Computed values

B5C2 (space group C2/c, No. 15) by r²SCAN => unit-cell volume 383.0 Å³, number of atoms in the cell 56
Th6Mn23-type Co23Hf6 by r²SCAN => unit-cell volume (Z = 4) 1481 Å³
NbIrTi6O16 (space group C2/m, No. 12) by r²SCAN => unit-cell volume (Z = 2) 510.7 Å³
WO2Cl2 (space group Pmc21, No. 26) by r2SCAN+D4 => unit-cell volume (Z = 2) 237.3 Å³, volume per atom 23.73 Å³